CuV2Ti (P4mm) / r²SCAN / magnitude of CQ(Cu) 13.9 MHz / highest-frequency Cu NQR line 6.93 MHz
InScLa2O (P4/mmm) / r²SCAN / magnitude of CQ(Sc) 32.5 MHz / highest-frequency Sc NQR line 6.96 MHz / electric field gradient Vzz at In -6.69 ×10²¹ V/m² / EFG asymmetry (In) 0.00 / magnitude of CQ(In) 125 MHz / highest-frequency In NQR line 20.8 MHz